Simulation summary

compound, space group, functional, result
La₃GaHf₅Se₃S₁₀, #12, r2SCAN, unit cell volume 2085 Å³; number of atoms in the cell 88
Ca2MgO3, Immm, rigid-ion Morse (force field), unit cell volume (12 atoms) 148.0 Å³